DFT results

| formula | symmetry | method | result |
|---|---|---|---|
| Ca1 Cu1 Ge1 Si2 Sr1 | Fmmm, orthorhombic | r²SCAN | field gradient Vzz (Ge) 5.80 ×10²¹ V/m²; field gradient's asymmetry (Ge) 0.51; quadrupole coupling size (Ge) 27.5 MHz; highest NQR line (Ge) 4.49 MHz; field gradient Vzz (Si) 2.32 ×10²¹ V/m²; field gradient's asymmetry (Si) 0.71 |
| A-site-ordered perovskite NdCu3Ru4O12 | - | r2SCAN+U | field gradient Vzz (Cu) -8.08 ×10²¹ V/m²; field gradient's asymmetry (Cu) 0.32; quadrupole coupling size (Cu) 43.0 MHz; highest NQR line (Cu) 21.9 MHz; field gradient Vzz (Ru) -4.04 ×10²¹ V/m²; field gradient's asymmetry (Ru) 0.94 |
| C14H10Cl2N2 | P2_1/c, monoclinic | r2SCAN+rVV10 | field gradient Vzz (N) -10.1 ×10²¹ V/m²; field gradient's asymmetry (N) 0.12; quadrupole coupling size (N) 4.97 MHz; highest NQR line (N) 3.88 MHz; field gradient Vzz (Cl) 34.7 ×10²¹ V/m²; field gradient's asymmetry (Cl) 0.13 |
| zirconium tantalum aluminum carbide (Zr2Ta4Al3C3) | C2/c, monoclinic | r²SCAN | field gradient Vzz (Zr) 4.45 ×10²¹ V/m²; field gradient's asymmetry (Zr) 0.34; quadrupole coupling size (Zr) 18.9 MHz; highest NQR line (Zr) 5.56 MHz |
| Hg2 S2 Se1 Tl6 | C2/m, monoclinic | r2SCAN+rVV10 | field gradient Vzz (Se) 8.29 ×10²¹ V/m²; field gradient's asymmetry (Se) 0.69; field gradient Vzz (S) -2.92 ×10²¹ V/m²; field gradient's asymmetry (S) 0.42; quadrupole coupling size (S) 4.91 MHz; highest NQR line (S) 2.52 MHz |
| Cl2 Cs2 Cu1 F4 | I4/mmm, tetragonal | r²SCAN | field gradient Vzz (Cs) 5.03 ×10²¹ V/m²; field gradient's asymmetry (Cs) 0.00; quadrupole coupling size (Cs) 0.417 MHz; highest NQR line (Cs) 0.089 MHz; field gradient Vzz (Cu) 0.35 ×10²¹ V/m²; field gradient's asymmetry (Cu) 0.00 |
| intermetallic Sc5Mg2Ir2In | P4/mbm, tetragonal | r²SCAN | field gradient Vzz (Mg) 0.72 ×10²¹ V/m²; field gradient's asymmetry (Mg) 0.77; quadrupole coupling size (Mg) 3.46 MHz; highest NQR line (Mg) 0.951 MHz; field gradient Vzz (In) 7.55 ×10²¹ V/m²; field gradient's asymmetry (In) 0.00 |
| V2FeNi5 | Pbam | r²SCAN | field gradient Vzz (V) -0.72 ×10²¹ V/m²; field gradient's asymmetry (V) 0.80; quadrupole coupling size (V) 0.908 MHz; highest NQR line (V) 0.181 MHz; field gradient Vzz (Fe) -1.00 ×10²¹ V/m²; field gradient's asymmetry (Fe) 0.96 |
| Cu3 Se2 Te2 Ti1 | Cmm2, orthorhombic | r²SCAN | field gradient Vzz (Se) -12.8 ×10²¹ V/m²; field gradient's asymmetry (Se) 0.30 |
| Sr3Rh4Zn4 | I-43m | r²SCAN | field gradient Vzz (Sr) -7.92 ×10²¹ V/m²; field gradient's asymmetry (Sr) 0.00; quadrupole coupling size (Sr) 58.4 MHz; highest NQR line (Sr) 9.73 MHz; field gradient Vzz (Rh) -7.30 ×10²¹ V/m²; field gradient's asymmetry (Rh) 0.00 |
| intermetallic La3Sc | C2/m, monoclinic | r²SCAN | field gradient Vzz (Sc) 0.80 ×10²¹ V/m²; field gradient's asymmetry (Sc) 0.17; quadrupole coupling size (Sc) 4.26 MHz; highest NQR line (Sc) 0.910 MHz |
| SrLaCuTeSe2 | Cmcm | r2SCAN+rVV10 | field gradient Vzz (Sr) -3.60 ×10²¹ V/m²; field gradient's asymmetry (Sr) 0.12; quadrupole coupling size (Sr) 26.6 MHz; highest NQR line (Sr) 4.42 MHz; field gradient Vzz (La) 4.35 ×10²¹ V/m²; field gradient's asymmetry (La) 0.40 |
| intermetallic BaSr3Pt | Pmn2_1, orthorhombic | r2SCAN+rVV10 | field gradient Vzz (Ba) -4.32 ×10²¹ V/m²; field gradient's asymmetry (Ba) 0.24; quadrupole coupling size (Ba) 24.7 MHz; highest NQR line (Ba) 12.4 MHz |
| intermetallic La2NiIr2 | Immm, orthorhombic | r²SCAN | field gradient Vzz (La) 8.59 ×10²¹ V/m²; quadrupole coupling size (La) 42.8 MHz; highest NQR line (La) 9.14 MHz; field gradient Vzz (Ni) 1.49 ×10²¹ V/m²; field gradient's asymmetry (Ni) 0.46 |
| barium palladium silicide (BaPd2Si2) | C2/m, monoclinic | r²SCAN | field gradient Vzz (Ba) -12.8 ×10²¹ V/m²; field gradient's asymmetry (Ba) 0.90; quadrupole coupling size (Ba) 72.8 MHz; highest NQR line (Ba) 41.0 MHz; field gradient Vzz (Pd) 8.65 ×10²¹ V/m²; field gradient's asymmetry (Pd) 0.53 |
| Br1 Ca1 Te1 Tl1 | R3m, rhombohedral | r2SCAN+rVV10 | field gradient Vzz (Te) 5.09 ×10²¹ V/m²; field gradient's asymmetry (Te) 0.00; field gradient Vzz (Br) -3.23 ×10²¹ V/m²; field gradient's asymmetry (Br) 0.00; quadrupole coupling size (Br) 24.1 MHz; highest NQR line (Br) 12.1 MHz |
| cubic perovskite AgMgF3 | Pm-3m | r²SCAN | field gradient Vzz (Ag) 0.00 ×10²¹ V/m²; field gradient Vzz (Mg) 0.00 ×10²¹ V/m²; field gradient Vzz (F) 2.17 ×10²¹ V/m²; field gradient's asymmetry (F) 0.00 |
| Y4Ir3Ga16 | P4/mmm | r²SCAN | field gradient Vzz (Y) 2.39 ×10²¹ V/m²; field gradient's asymmetry (Y) 0.76 |
| cesium aluminum telluride (CsAlTe3) | P2_1/c, monoclinic | r2SCAN+rVV10 | field gradient Vzz (Cs) 3.41 ×10²¹ V/m²; field gradient's asymmetry (Cs) 0.86; quadrupole coupling size (Cs) 0.283 MHz; highest NQR line (Cs) 0.056 MHz; field gradient Vzz (Al) -0.63 ×10²¹ V/m²; field gradient's asymmetry (Al) 0.94 |
| cesium platinum antimonide (Cs2PtSb2) | Cmcm, orthorhombic | r2SCAN+rVV10 | field gradient Vzz (Sb) 22.3 ×10²¹ V/m²; field gradient's asymmetry (Sb) 0.26; quadrupole coupling size (Sb) 293 MHz; highest NQR line (Sb) 86.9 MHz |
| intermetallic HfZnIn2 | P4/mmm, tetragonal | r²SCAN | field gradient Vzz (Hf) 1.47 ×10²¹ V/m²; field gradient's asymmetry (Hf) 0.00; quadrupole coupling size (Hf) 119 MHz; highest NQR line (Hf) 25.6 MHz; field gradient Vzz (Zn) 4.83 ×10²¹ V/m²; field gradient's asymmetry (Zn) 0.00 |
| As2 O9 Pb2 V1 | P2_1/c, monoclinic | r2SCAN+U | field gradient Vzz (V) 3.54 ×10²¹ V/m²; field gradient's asymmetry (V) 0.34; quadrupole coupling size (V) 4.44 MHz; highest NQR line (V) 0.941 MHz |
| intermetallic V2Ru3Ir3 | P-6m2, hexagonal | r²SCAN | field gradient Vzz (Ru) -3.09 ×10²¹ V/m²; quadrupole coupling size (Ru) 34.4 MHz; highest NQR line (Ru) 10.2 MHz |
| intermetallic SrAuAl | P6_3/mmc, hexagonal | r²SCAN | field gradient Vzz (Sr) -2.95 ×10²¹ V/m²; field gradient's asymmetry (Sr) 0.00; quadrupole coupling size (Sr) 21.8 MHz; highest NQR line (Sr) 3.63 MHz; field gradient Vzz (Al) 3.65 ×10²¹ V/m²; field gradient's asymmetry (Al) 0.00 |